Formula, Symmetry, Case, Theory, Remark, Result
(110) Ti₅VC₃ surface, "C2/m, no. 12", "Ti-terminated, with Ti and 2 C beneath", r²SCAN, -, tensile surface stress averaged over directions 1.5 N/m
Fr2CrF5, P4/mmm, -, r²SCAN with spin–orbit coupling, -, "orbital moments (spins along c, Cr) -0.024 μB; orbital moments (spins along a, Cr) -0.028 μB"
olivine-type Ca₂SiSe₄, -, -, r²SCAN+rVV10 with HSE06 band edges, -, p type limit above valence band 0.06 eV
B₅As₂Sb₃, "Imm2, no. 44", -, LDA, -, hole mass (harmonic mean over directions) 0.245 m_e
BiAlO4, Cmmm, -, HSE, -, computed least direct gap 1.46 eV; computed band gap with spin-orbit coupling 1.52 eV; computed least direct gap with spin-orbit coupling 1.52 eV
PtSnS, "Pca2₁, no. 29", 119Sn Mössbauer spectrum, r²SCAN, -, isomer shift against CaSnO3 or SnO2 (Sn) 1.86 mm/s; quadrupole splitting (Sn) -1.69 mm/s; field gradient Vzz (Sn) 20.3 ×10²¹ V/m²; field gradient's asymmetry (Sn) 0.03
a-La₂Hf₂O₇, -, Nᵢ, HSE, this method missed its lab check; a learned potential made the glass, standard deviation over sites of the vertical level above valence band (charge +1 to 0) 0.34 eV; standard deviation over sites of the vertical level above valence band (charge 0 to +1) 0.23 eV; standard deviation over sites of the vertical level above valence band (charge 0 to -1) 0.26 eV; standard deviation over sites of the vertical level above valence band (charge -1 to 0) 0.19 eV; standard deviation over sites of the vertical level above valence band (charge -2 to -1) 0.39 eV; standard deviation over sites of the vertical level above valence band (charge -2 to -3) 0.54 eV
AcO(NO₃), "P6̄2c, no. 190", -, r²SCAN, -, shear modulus 33 GPa; Young's modulus 85 GPa
Fd3̄m C(111) on a R3̄m CuGaO₂(011̄2) substrate, -, -, r²SCAN+rVV10, -, shortest distance across 1.42 Å
titanium diarsenide, "I4/mcm, no. 140", -, r²SCAN, -, quadrupole coupling size (As) 99.2 MHz; highest NQR line (As) 50.8 MHz
(201) La₃Ge surface, "P4₂/n, no. 86", -, GGA-PBEsol, -, surface energy 0.96 J/m²
CrIrO₅, "C2, no. 5", -, r²SCAN, -, largest atomic moment 1.03 μB; magnetisation 0.00 T; size of the spin polarisation at Fermi level 0.00 %; lead of parallel spins over the best other order -6 meV per magnetic atom
Mg₃ZnN, "Pm3̄m, no. 221", -, r²SCAN, "metallic, and in good metals electrons carry most of the heat", electronic thermal conductivity by Wiedemann Franz at 300 K (PBEsol) 33 W/(m K); bulk over shear modulus 1.42; longitudinal sound speed 6.81 km/s; transverse sound speed 4.10 km/s; mean sound speed 4.54 km/s; Debye temperature 544 K; minimum lattice thermal conductivity 1.4 W/(m K)
Au₄Al₂Sn, "R3̄m, no. 166", -, r²SCAN, -, computed band gap with spin-orbit coupling 0.00 eV
YAB (YAl3(BO3)4), R32, -, r²SCANh, -, energy of formation -3.11 eV per atom
Ta₆Nb₃Te₂S₃, "P2₁/m, no. 11", -, HSE, -, computed band gap with spin-orbit coupling 0.00 eV
CaMg₅Au₆, "P2/m, no. 10", -, r²SCAN, -, colour CIELAB (L*) 94; colour CIELAB (a*) 0.00; colour CIELAB (b*) 1; colour CIELAB (C*) 1
ZrMoNi2Ge4, P4mm, -, r²SCAN+rVV10, -, volume 15.0 Å³ per atom
Sc₃AgGa₃, "C2/m, no. 12", -, r²SCAN, -, plasma frequency 2.59 eV; rms Fermi velocity 2.70 ×10⁵ m/s; resistivity times mean free path 22.4 ×10⁻¹⁶ Ω m²; lowest plasma frequency 2.09 eV; highest plasma frequency 2.95 eV; resistivity times mean free path along best axis 19.0 ×10⁻¹⁶ Ω m²
Mo₂AuC, "R3̄m, no. 166", -, MACE-MPA-0 (machine-learned potential), -, lowest optical phonon at the zone centre (negative if imaginary) 63.63 cm⁻¹
K₄NiSb₂S₈, "P1̄, no. 2", constrained to the K₄NiP₂S₈ lattice, GW (G₀W₀@r²SCAN), -, computed smallest direct gap 2.540 eV
TaVFe2Sb2, Pm, -, r²SCAN, -, bulk over shear modulus 1.72; longitudinal sound speed 4.91 km/s; transverse sound speed 2.81 km/s; mean sound speed 3.12 km/s; Debye temperature 363 K; minimum lattice thermal conductivity 0.90 W/(m K)
Ti₅In₆, "Immm, no. 71", -, r²SCAN, -, elastic constant (C44) 55.7 GPa; elastic constant (C55) 41.2 GPa; elastic constant (C66) 58.6 GPa
amorphous La50Ti26Nb24 oxide, -, -, r²SCAN+rVV10, a learned potential made the glass, density 5.392 g/cm³; Young's modulus 87.6 GPa; mean coordination of the cations 6.43; mean bond length 2.263 Å; formation energy -3.47 eV/atom
GaCrMoO₆, "P4₂nm, no. 102", calculated at 600 K, r²SCAN+U, -, cubic forces at classical thermal displacements percent of harmonic 20; four phonon percent of heat carrying phonons scattering 11; tunnelling percent of conductivity 22
CuTaF₆, "I4/m, no. 87", -, r²SCAN, -, distance to the next valence band 0.00 eV
CuAuGa2O4, P-6m2, Mg on Cu's site, HSE, further charges may be stable, transition level above valence band (+1/0) 1.44 eV; transition level below conduction band (+1/0) 0.05 eV
LaNiCu₂Al₄, "R3̄m, no. 166", -, r²SCAN, -, colour CIELAB (L*) 77; colour CIELAB (a*) -1; colour CIELAB (b*) 1; colour CIELAB (C*) 1
TiO(SeO₃), "C2/c, no. 15", -, r²SCAN+D4, without LO-TO splitting, top optical phonon 917 cm⁻¹
Zr₃SSe₃Te₂, "P3m1, no. 156", -, rVV10, -, density of states within about 0.2 eV of the Fermi level 0.256 states/eV per atom; shear modulus (Hill average) 19.47 GPa; Young's modulus (Hill average) 48.77 GPa; elastic constant C11 88.24 GPa; elastic constant C12 20.63 GPa; elastic constant C13 14.03 GPa
PtS2 on SnSe2, -, -, r²SCAN+rVV10, -, binding energy 13.6 meV/Å²; spacing 3.40 Å; interface dipole 0.0603 eV
"a-BC:H (8 at.% B, 86 at.% C and 6 at.% H, 3.199 g/cm3)", -, -, r²SCAN+rVV10, a learned potential made the glass, Young's modulus 766.466 GPa; mean coordination 3.872; mean bond length 1.530 Å; formation energy 0.517 eV/atom; pressure 22.505 GPa